At the DFT-PBE level, FeAg3 in Pm-3m (remark: not the ground state; doubtful: it includes the strain energy of another functional's geometry) shows a mixing energy relative to Ag and Fe in the Fm-3m structure of 292.8 meV per atom.